DFT results

Compound; Case; Theory; Binding energy of the two layers [J/m²]
S2Si; isolated sheet, two layers, parallel, S over a deeper S; r2SCAN+D4; 0.240